Simulation summary

Task: estimate the r2SCAN+SOC result for KTlI2 (R3m, rhombohedral) (+4.5% [11-20] uniaxial strain).
Answer: volume 44.9 Å³ per atom

Task: estimate the PET-OMat-S (machine-learned potential) result for LaFe2In2B (P4/mmm).
Answer: lowest optical phonon at the zone centre (negative if imaginary) 93.46 cm⁻¹

Task: estimate the r2SCAN meta-GGA result for CuMgF6 (R-3).
Answer: electrons per atom (filled shells, Cu 3d) 8.5, band centre from the valence band top (filled shells, Cu 3d) -4.10 eV, electrons per atom (filled shells, F 2p) 5.6 and band centre from the valence band top (filled shells, F 2p) -1.97 eV

Q: What does r2SCAN+U give for NiV2(PO4)3 (P-1, triclinic)?
A: The elastic constant (C11) is 211 GPa, the elastic constant (C12) is 114 GPa, the elastic constant (C13) is 113 GPa, the elastic constant (C22) is 232 GPa, the elastic constant (C23) is 114 GPa and the elastic constant (C33) is 242 GPa.

Task: estimate the r2SCAN+U result for ScV2O6 (Cm, monoclinic).
Answer: theoretical least direct gap 0.70 eV

Q: What does r2SCAN meta-GGA give for CaZn3In (Cmme, orthorhombic)?
A: The interband ε2 (0.5 eV) is 68, the interband ε2 (0.75 eV) is 35, the interband ε2 (1 eV) is 22, the interband ε2 (1.25 eV) is 18, the interband ε2 (1.5 eV) is 20 and the interband ε2 (2 eV) is 15.

Q: What does TM give for orthorhombic B19 TiNi?
A: The formation energy is -0.35 eV per atom.
Measurements on TiNi (phase not stated) find a formation enthalpy of -66.53 kJ/mol (298 K).

Task: estimate the r2SCAN meta-GGA result for La8Pt3Te5 (R-3m).
Answer: volume 32.3 Å³ per atom

Q: What does r2SCAN and r2SCAN+rVV10 give for BiSbS3 (C2/m, monoclinic)?
A: The electronic permittivity is 12.0, the ionic permittivity is 30.0, the refractive index is 3.46, the birefringence is 0.504, the reflectance below the gap is 0.304 and the electronic polarisability is 23.9 Å³ per formula unit.

Task: estimate the r2SCAN+rVV10 result for Pd2GaTe3 (P-3m1, trigonal).
Answer: reflectance (450 nm) 62 %, reflectance (550 nm) 68 %, reflectance (633 nm) 69 % and reflectance (650 nm) 69 %

Task: estimate the DFT (PBEsol) result for Li4CuBr5 (R3m, rhombohedral).
Answer: lowest optical phonon at the zone centre (negative if imaginary) 20.37 cm⁻¹, mean electronic relative permittivity 3.337, long-wavelength refractive index (mean over directions) 1.827 and birefringence (extraordinary less ordinary index) -0.073

Q: What does r2SCAN meta-GGA give for Sr3Pd4Sn2As2 (P-3m1, trigonal)?
A: The theoretical band gap with spin-orbit coupling is 0.00 eV.

Q: What does r2SCAN + spin-orbit coupling give for hole transport in MgS (R3m, rhombohedral)?
A: The highest power factor over relaxation time (300 K) is 7.1 ×10¹⁰ W/(m K² s).

Task: estimate the r2SCAN+rVV10 result for CuSbAs2 (I-42d, tetragonal).
Answer: reflectance (450 nm) 46 %, reflectance (550 nm) 45 %, reflectance (633 nm) 46 % and reflectance (650 nm) 46 %

Task: estimate the HISS result for a 2D sheet of CoTeMoO6 (P21212, orthorhombic) (2-layer-thick film) (remark: not the ground state).
Answer: surface electron affinity 4.64 eV

Task: estimate the r2SCAN+rVV10 result for CuMnIn2Se4 (I-42m, tetragonal).
Answer: bulk modulus 48 GPa

Q: What does DFT (PBEsol) give for TiO2 (I4/m, tetragonal)?
A: The density is 3.89 g/cm³ and the energy above competing phases is 47 meV/atom.
Experimentally, TiO2 (α) has a density of 4.14 g/cm³.

Q: What does r2SCAN meta-GGA give for BaSrAuGe3 (Fmmm, orthorhombic)?
A: The shear modulus is 37.4 GPa, the Young's modulus is 91.6 GPa, the Poisson ratio is 0.22, the density is 6.67 g/cm³, the hydrostatic bulk modulus is 53.9 GPa and the universal anisotropy index is 0.42.

Q: What does r2SCAN+rVV10 shifted to the HSE06 gap give for ordered Cs0.25K0.75H (I4/mmm, tetragonal)?
A: The refractive index at long wavelengths is 1.62, the electronic permittivity is 2.64, the refractive index at 589 nm is 1.67, the birefringence at long wavelengths is 0.007, the birefringence at 589 nm is 0.007 and the Abbe number is 17.

Task: estimate the r2SCAN+rVV10 result for Tl2Pb3I8 (C2/m).
Answer: mean Bader charge (Tl) 0.63 e, mean Bader charge (Pb) 1.01 e and mean Bader charge (I) -0.54 e

Task: estimate the HSE06 hybrid DFT result for Zr2TaC3 (P-3m1, trigonal).
Answer: theoretical band gap 0.00 eV

Q: What does r2SCAN + spin-orbit coupling give for n-type conduction in SnH5C2PO3 (Cc, monoclinic)?
A: The Seebeck coefficient at 300 K (doping 1e+18 per cm³) is -573 μV/K, the Seebeck coefficient at 300 K (doping 1e+19 per cm³) is -375 μV/K, the Seebeck coefficient at 300 K (doping 1e+20 per cm³) is -178 μV/K and the Seebeck coefficient at 300 K (doping 1e+21 per cm³) is -29 μV/K.

Task: estimate the DFT (PBEsol) result for a (11-20)-oriented BaAgBi surface (P63/mmc, hexagonal) (7.4 Å thick film).
Answer: mean distance to the nearest neighbour 3.004 Å, distance between the film's outermost nuclei 5.297 Å and shortest distance between two atoms 2.754 Å

Task: estimate the r2SCAN meta-GGA result for NaLiH4O2BrI (Pm, monoclinic) (remark: without LO-TO splitting).
Answer: highest zone-center phonon frequency 3577 cm⁻¹

Task: estimate the HSE06 hybrid DFT result for the (100) surface of Ca3AlN3 (P21/c) (ending in Ca over Ca and N, from the bulk band edges).
Answer: surface ionization energy 2.71 eV

Q: What does r2SCAN+rVV10 shifted to the HSE06 gap give for Sc2VTe4 (Cm)?
A: The theoretical onset above band gap is 0.10 eV, the onset of direct absorption at 10 per μm is 1.50 eV, the direct absorption at 589 nm is 26 per μm and the efficiency of an ideal solar cell 0.5 μm thick by direct absorption is 27.5 %.

Q: What does rMS-RPBEl give for TiMo3CN3 (Pm-3m, cubic)?
A: The density of states within about 0.2 eV of the Fermi level is 0.571 states/eV per atom.

Q: What does r2SCAN meta-GGA give for EuMn2As2 (P-3m1, trigonal)?
A: The nearest neighbours (Mn–As) is 2.52 Å and the nearest neighbours (Eu–As) is 3.09 Å.

Task: estimate the DFT-LDA result for Si2Ge3C (Imm2, orthorhombic) (shear strain of +2.25% between the [010] and [100] directions).
Answer: lowest optical phonon at the zone centre (negative if imaginary) 98.37 cm⁻¹

Task: estimate the r2SCAN+rVV10 result for AcI3 (P63/m).
Answer: nearest neighbours (Ac–I) 3.42 Å

Task: estimate the HSE06 hybrid DFT result for Ag3VO4 (Pmn21, orthorhombic).
Answer: theoretical least direct gap 2.14 eV and theoretical band gap with spin-orbit coupling 2.07 eV

Task: estimate the HISS result for the (110) surface of MgSO4 (I41/amd) (11.6 Å film).
Answer: theoretical smallest direct gap 8.243 eV